Simulation summary

Crystal; Space group; Case; Method; Surface ionization energy [eV]
GdScO3(0 0 1) slab; P2_1/m; t_film = 12.0 Å; DFT (PBEsol); 5.44
SrSiN2(0 1 0) slab; P2_1/c; terminated by Sr over N, from the bulk band edges; r2SCAN meta-GGA; 3.80
SnSe5(1 0 0) slab; C2/m; terminated by 2 Se over SnSe, from the bulk band edges; HSE06 hybrid DFT; 6.03
CuN3(1 0 0) slab; I4_1/amd; terminated by N over CuN, from the bulk band edges; r²SCAN+rVV10; 4.96
alpha-CuAlBr4(1 0 1) slab; -; t_film = 15.0 Å; DFT (PBEsol); 5.64
Ca4GeSe5(1 1 0) slab; I4; terminated by CaSe over CaSe, CaSe and CaSe, from the bulk band edges; r²SCAN+rVV10; 4.72
Mg2HgZn2Se5(0 0 1) slab; I-4m2; terminated by a half layer of Hg over Se, from the bulk band edges; HSE06 hybrid DFT; 5.85
In5NP4(11-20) slab; R3m; t_film = 6.1 Å; DFT-LDA; 5.25
Nb2O3; R-3; (01-12) surface, ending in NbO (out of NbO2) over O (out of NbO2) and NbO, from the bulk band edges; HSE06 hybrid DFT; 3.38
Ga3AlP3As(0 1 0) slab; Pmm2; t_film = 9.7 Å; HSE06 hybrid DFT; 5.73
Cs2PdH4; P42/mnm; (201) surface, ending in H over half a plane of Cs, H and Pd, from the bulk band edges; HSE06 hybrid DFT; 5.08
RbAgS3(0 0 1) slab; C2/c; t_film = 10.5 Å; HISS; 5.42
RbBiZnTe3; Cmcm; (130) surface; r2SCAN meta-GGA; 4.80
La3ZnAlS7; P63; (0001) surface, ending in S (out of 4 S) over 3 La, from the bulk band edges; HSE06 hybrid DFT; 5.59
CsRbY2Se4; P-6m2; (11-20) surface, 10.4 Å film; DFT (PBEsol); 4.15
LiTaO2(11-20) slab; P6_3/mmc; t_film = 7.2 Å; r2SCAN meta-GGA; 3.11
Fr2Se3(1 1 0) slab; Cmc2_1; t_film = 6.5 Å; r²SCAN+D3(BJ); 3.79
ThO2(1 1 0) slab; Fm-3m; terminated by ThO2 over ThO2, from the bulk band edges; HSE06 hybrid DFT; 5.67
LiHSO4(0 1 0) slab; P2_1/c; terminated by LiO over O, from the bulk band edges; r²SCAN+rVV10; 7.86
BaVO2(PO4); P21/c; (10-2) surface, ending in O over O, from the bulk band edges; r2SCAN meta-GGA; 7.21
Sr4Zn3Si3O13; P-43n; (110) surface; r2SCAN meta-GGA; 4.53
AuScO2(11-20) slab; R-3m; terminated by AuScO2 over AuScO2, from the bulk band edges; HSE06 hybrid DFT; 4.76
Y2S3(0 0 1) slab; Pnma; terminated by Y over S, from the bulk band edges; HSE06 hybrid DFT; 4.97
MgTiN2; I41/amd; (001) surface, ending in N over MgTi, from the bulk band edges; r2SCAN meta-GGA; 4.43
Ca2Hf7O16; R-3; (11-23) surface; r2SCAN meta-GGA; 6.71
CaMg2P2; P-3m1; (01-11) surface; r2SCAN meta-GGA; 3.99
Ba3ZrS5(1 1 0) slab; I4/mcm; terminated by BaS2 over Ba2Zr2S4, from the bulk band edges; HSE06 hybrid DFT; 4.87
YSeS(1 0 0) slab; P2_1/c; -; r2SCAN meta-GGA; 6.36
KAlP2(0 0 1) slab; P2_12_12_1; -; r2SCAN meta-GGA; 2.14
SrBiS2F(0 0 1) slab; P4/nmm; terminated by S over Bi, from the bulk band edges; r²SCAN+rVV10; 5.33
TeO2(0 1 0) slab; P2_1/c; -; r2SCAN meta-GGA; 5.97
BiTiTaO6; P-31c; (10-10) surface, ending in half a plane of Bi2O4 over TiTa, from the bulk band edges; HSE06 hybrid DFT; 5.95